Calculated properties

According to DFT-r2SCAN, RuU2C2 [I4/mmm] has a single-crystal elastic constant C11 of 247 GPa, a single-crystal elastic constant C12 of 177 GPa, a single-crystal elastic constant C13 of 102 GPa, a single-crystal elastic constant C33 of 385 GPa, a single-crystal elastic constant C44 of 27.2 GPa and a single-crystal elastic constant C66 of 85.7 GPa.
According to DFT-r2SCAN, Ti3CoAl3Si2 [P-62m] has a reflectivity for light of wavelength 450 nm of 52 %, a reflectivity for light of wavelength 550 nm of 51 %, a reflectivity for light of wavelength 633 nm of 51 % and a reflectivity for light of wavelength 650 nm of 51 %.
At the DFT-r2SCAN level, Pt2Rh7Y3 [R-3m] shows a density of states at the Fermi level with spin-orbit coupling of 0.69 per eV per atom and a cohesion energy calculated with SO coupling of 5.64 eV atom⁻¹.
At the HSE06+D3 level, Hg2PI [Pnma] shows a total magnetic moment per atom of 0.00 μB/atom.